DFT results

Compound  Symmetry  Case  Theory  Np Mössbauer isomer shift with respect to NpAl2 [mm/s]
monoclinic Cs3Sc2NpTe6 (cesium scandium neptunium telluride)  C2/m  237Np Mössbauer spectrum  r²SCAN+rVV10  23
Na3Sc2NpS6  C2/m  237Np Mössbauer spectrum  r2SCAN  18
cubic Cs2PaNpSe6 (cesium protactinium neptunium selenide)  Fm-3m  237Np Mössbauer spectrum  r²SCAN+rVV10  -3
monoclinic Fr3NpF7 (francium neptunium fluoride)  Cm  237Np Mössbauer spectrum  r2SCAN  -6